Simulation summary

MACE-MPA-0 (machine-learned potential) run on CoSn (space group P6_3/mmc) finished: volume of the unit cell (4 atoms) = 68.78 Å³
PBE run on PbGeAs2 (space group R3m) finished: volume of the unit cell (hexagonal axes) = 360.3 Å³, number of formula units Z = 3
r²SCAN run on MgP4Si2Zn (space group Cm) finished: volume of the unit cell = 319.8 Å³, number of atoms in the cell = 16
r²SCAN run on NaYP2O7 (space group P21) finished: volume of the unit cell = 306.0 Å³, number of formula units Z = 2
PBEsol run on CoIn3Ni4 (space group P4/mmm) finished: volume of the unit cell = 110.2 Å³, number of formula units Z = 1
PET-OMat-S+D3(BJ) (machine-learned potential) run on SSb6Te8 (space group C2/m) finished: volume of the unit cell (30 atoms) = 924.8 Å³
AM05 run on Ba3Se7Th (space group Imm2) finished: volume of the unit cell = 682.2 Å³, number of formula units Z = 2
LDA run on rock salt CaO finished: volume of the unit cell (Z = 4) = 105.2 Å³
r2SCAN+rVV10 run on Bi12MoO20 (space group I23) finished: volume of the unit cell (Z = 2) = 1051 Å³, volume per atom = 15.92 Å³
PBEsol run on Ti3Sn5O16 (space group C2) finished: volume of the unit cell = 543.6 Å³, number of formula units Z = 2, volume per atom = 11.32 Å³
r²SCAN run on AuPSi (space group R3m) finished: volume of the unit cell (hexagonal axes) = 182.9 Å³, number of atoms in the cell = 9, volume per atom = 20.32 Å³
SevenNet-l3i5 (machine-learned potential) run on Ag3Zn (space group Pm-3m) finished: volume of the unit cell (Z = 1) = 68.80 Å³